* ZrNiAl-type LaPtSn(11-21), terminated by PtSn over La: r2SCAN WF 3.9 eV
* W3Mo4(110) (C2/m), 4.3-Å-thick slab: PBEsol WF 4.4 eV
* RhAgTe4(100) (P2/m), 20.5-Å-thick slab: MVS (remark: doubtful) WF 5.4 eV
* Th2HgTe(321) (Fm-3m): r²SCAN+rVV10 WF 3.5 eV